Calculated properties

| compound | symmetry | case | functional | surface energy [J/m²] |
|---|---|---|---|---|
| antifluorite Li$_2$S(110) | - | t$_{film}$ = 16.1 Å | r²SCAN | 0.60 |
| GdS$_2$(001) | P2$_1$/c, no. 14 | t$_{film}$ = 15.5 Å | GGA-PBEsol | 0.93 |
| Sr$_8$Zr$_3$TiGe$_4$O$_{24}$(100) | Pm$\bar{3}$m, no. 221 | - | r²SCAN | 1.20 |
| Ti$_6$Ga$_2$N(0001) | P$\bar{3}$m1, no. 164 | - | r²SCAN | 2.00 |